Computed values

LaMnSi2 (space group Cmcm) was studied in r²SCAN, where its volume of the unit cell equals 314.1 Å³ and its number of atoms in the cell equals 16.